Simulation summary

DFT (r2SCAN) run on strontium gold gallium germanide Sr3AuGa3Ge2 (P-62m) finished: states at the Fermi level = 0.21 per eV per atom
r2SCAN shifted to the HSE06 gap run on Rb3B12H12I (R-3m) finished: onset of direct absorption at 1 per μm = 5.93 eV, calculated onset above band gap = 0.14 eV, onset of direct absorption at 10 per μm = 6.81 eV, direct absorption at 589 nm = 0.00 per μm, efficiency of an ideal solar cell 0.5 μm thick by direct absorption = 0.0 %